Calculated properties

r2SCAN+D3(BJ) gives C12H10Cl2ZnN2O4 [P-1] a volume of the conventional unit cell of 319.0 Å³ and a number of formula units Z of 1.
SG4 gives NbYN2 [R-3m] a unit cell volume (hexagonal axes, 12 atoms) of 143.1 Å³.